DFT results

## spinel CdCr2S4 (Fd-3m)
PET-OMat-S (machine-learned potential) results
cell volume (56 atoms): 1098 Å³

## Mg7Cu (P-6m2)
r²SCAN results
cell volume (8 atoms): 163.6 Å³